Simulation summary

PBEsol predicts that BaLaKS3 (Cmcm, #63) (in the unit cell of BaLaAgS3) has a GH of 17.60 GPa, a Young's modulus (Voigt–Reuss–Hill average) of 47.54 GPa, a Voigt-Reuss-Hill Poisson ratio ν_VRH of 0.350, a polycrystalline longitudinal sound velocity of 4.105 km s⁻¹ and an isotropic aggregate VS of 1.970 km s⁻¹.